Q: What does r2SCAN+rVV10 give for CsAuGeSe3 (C2/m)?
A: The ρ_calc is 5.57 g/cm³, the energy above the convex hull of competing phases is -7 meV per atom and the cohesive energy per atom is 3.43 eV per atom.